Calculated properties

Formula & Space group & Theory & Result \\
\hline
inverse spinel nickel ferrite & No. 74 & r²SCANh & unit-cell volume 286.7 Å³; number of formula units Z 4; volume per atom 10.24 Å³ \\
SrBaI4 & No. 74 & r²SCAN+rVV10 & cell volume V 1249 Å³; number of formula units Z 4; volume per atom 52.05 Å³ \\
B2NP & No. 31 & r2SCAN & volume of the unit cell (Z = 2) 69.20 Å³ \\
CaMnTe2 & C2/m & PBE & volume of the conventional unit cell 228.2 Å³; number of formula units Z 2 \\
ScCsBr3 & No. 221 & PBE & unit cell volume (Z = 1) 164.7 Å³ \\
ZrWTa4C6 & No. 156 & PBE & volume of the unit cell (Z = 1) 136.2 Å³; volume per atom 11.35 Å³ \\
Pd3Ca6SrO12 & No. 5 & r2SCAN & volume of the conventional unit cell (Z = 2) 565.0 Å³; volume per atom 12.84 Å³ \\
ordered In0.5Ga0.5P0.75As0.25 & No. 42 & HSE06 & unit cell volume 754.4 Å³; number of atoms in the cell 32 \\
Bi2S2Se & R3m & PET-OMAD-S+D3(BJ) (machine-learned potential) & cell volume V (hexagonal axes) 372.8 Å³; number of formula units Z 3; volume per atom 24.85 Å³ \\
CaHf2Ir2 & I4/mmm & r2SCAN & volume of the conventional unit cell 219.4 Å³; number of atoms in the cell 10 \\
CuLa3O2S3 & No. 62 & PBE & unit cell volume (36 atoms) 699.1 Å³ \\
MoNb5CN5 & No. 156 & r2SCAN & unit cell volume 130.0 Å³; number of atoms in the cell 12 \\
ordered Zn0.5Cd0.5SnSCl2 & No. 12 & r²SCAN+rVV10 & unit cell volume (20 atoms) 469.5 Å³; volume per atom 23.48 Å³ \\
ZnSb2O6 & P42/mnm & HSE06 & unit cell volume 203.2 Å³; number of atoms in the cell 18 \\
ordered MgGe0.5Sn1.5O3 & No. 8 & PBEsol & conventional cell volume 409.9 Å³; number of atoms in the cell 24 \\
hexagonal cadmium telluride & - & PET-OMat-S+D3(BJ) (machine-learned potential) & cell volume 138.9 Å³; number of formula units Z 2 \\